Calculated properties

DFT-r2SCAN run on trigonal LiCu2 (P-3m1) finished: unit cell volume = 35.80 Å³, number of atoms in the cell = 3, volume per atom = 11.93 Å³
DFT-PBEsol run on spinel ZnGa2O4 (Fd-3m) finished: conventional cell volume (Z = 8) = 580.0 Å³
MACE-MPA-0 (machine-learned potential) run on MgZn2S3 (Immm) finished: unit cell volume = 202.8 Å³, number of atoms in the cell = 12, volume per atom = 16.90 Å³
MACE-MPA-0 (machine-learned potential) run on rock-salt ZrN finished: unit cell volume = 97.95 Å³, number of atoms in the cell = 8, volume per atom = 12.24 Å³
DFT-HSE06 run on KNb3O8 (P21/m) finished: unit cell volume = 372.7 Å³, number of formula units Z = 2
MACE-MPA-0 (machine-learned potential) run on L21 Ni2MnGe finished: unit cell volume (Z = 4) = 197.2 Å³
BEEF-vdW run on rhombohedral CaYSeS (R3m) finished: cell volume (hexagonal axes) = 285.3 Å³, number of atoms in the cell = 12, volume per atom = 23.77 Å³
DFT (LDA) run on rhombohedral Cd2Zn2Te3Se (R3m) finished: cell volume (hexagonal axes) = 701.3 Å³, number of formula units Z = 3
DFT-r2SCAN run on LiPt8Cu15 (Fmmm) finished: conventional cell volume = 1231 Å³, number of atoms in the cell = 96
DFT-PBEsol run on rhombohedral HfTiN2 (R3m) finished: cell volume V (hexagonal axes) = 157.0 Å³, number of formula units Z = 3
DFT-PBEsol run on monoclinic K3Sb2 (C2/c) finished: unit cell volume (Z = 4) = 758.2 Å³
SevenNet-l3i5 (machine-learned potential) run on cubic Sr2MgReO6 (Fm-3m) finished: cell volume = 507.9 Å³, number of atoms in the cell = 40